Within r2SCAN meta-GGA, orthorhombic MgHf3N (space group Cmcm) is found to have a Hf–N nearest-neighbor distance of 2.20 Å and a Mg–Hf nearest-neighbor distance of 2.95 Å.